Simulation summary

crystal; symmetry; theory; absorption of a small sphere in water (400 to 700 nm) [μm²/μm³]; absorption of a small sphere in water (700 to 1350 nm) [μm²/μm³]
Sc2Rh3Si5; Ibam; r²SCAN; 13; 6.9
Mg₄In₃Sn; Pmma, No. 51; r²SCAN; 6.5; 1.5
TiNiSi-type LaPtSn; -; r²SCAN; 16; 6.8
Mn₃Co₄Al; I4/mmm, No. 139; r²SCAN; 8.0; 7.9
Y₃ScCSb₂; Immm, No. 71; r²SCAN; 12; 10
MgZrCuZn; F4̄3m, No. 216; r²SCAN; 20; 5.6
SrAg₂; Imma, No. 74; r²SCAN; 30; 7.1
Pd₈Cu₂Bi; C2/m, No. 12; r²SCAN; 17; 4.0